Calculated properties

Crystal & Symmetry & Theory & Remark & Result \\
\hline
silver mercury nickel chloride (AgHgNiCl$_{6}$) & Pc, no. 7 & r2SCAN+rVV10 & - & unit cell volume (18 atoms) 402.3 Å³ \\
Ba$_{2}$Au$_{6}$AgZn intermetallic & C2/m, no. 12 & MACE-MPA-0 (machine-learned potential) & doubtful & volume of the conventional unit cell 528.5 Å³; number of atoms in the cell 20; volume per atom 26.43 Å³ \\
titanium silicide (TiSi) & Cmmm, no. 65 & DFT-PBE & - & volume of the conventional unit cell (4 atoms) 58.32 Å³ \\
Ta2Co3NiSi4 & C222 & SevenNet-l3i5 (machine-learned potential) & - & unit cell volume 255.1 Å³; number of formula units Z 2 \\
TiFe$_{2}$Be intermetallic & Fm-3m, no. 225 & DFT-r2SCAN & - & cell volume (16 atoms) 177.9 Å³ \\
rubidium silver telluride (RbAgTe) & P4/nmm, no. 129 & HSEsol & - & unit cell volume 190.2 Å³; number of atoms in the cell 6 \\
rubidium silver chromium sulfide (Rb$_{2}$Ag$_{2}$CrS$_{4}$) & Ibam, no. 72 & r2SCAN+rVV10 & - & volume of the conventional unit cell (36 atoms) 869.8 Å³; volume per atom 24.16 Å³ \\
MnAl intermetallic & Pm-3m, no. 221 & revTPSS & - & volume of the conventional unit cell (2 atoms) 24.84 Å³ \\